Compound & Space group & Method & Result \\
\hline
Pr₃Si₂S₈I & C2/c & r2SCAN & constant-volume specific heat capacity at 298 K 0.357 J g⁻¹ K⁻¹ \\
Sr₃Ca₃As₄P₂ & P6̄2m & HSE06 & excess enthalpy over a mechanical mixture of P6̄2m Ca₃As₂P and P6̄2m Sr₃As₂P 10.58 meV per atom \\